First-principles data

| Formula | Space group | Theory | Splitting between the top two valence bands at the VBM [eV] |
|---|---|---|---|
| Li2InPO2N2 | Pmn21 | a calculation of effective masses (r2SCAN on HSE06's structure, without spin-orbit coupling) | 0.26 |